Simulation summary

## Rb₂NaFeF₆ (Fm-3m)
r2SCAN+U shifted to the HSE06 gap results
direct-transition absorption onset at α = 10 × 10⁴ cm⁻¹: 6.45 eV
α at 589 nm (direct transitions only): 0.00 per μm
ideal solar cell efficiency for a 0.5 μm thick absorber with direct absorption only: 0.0 %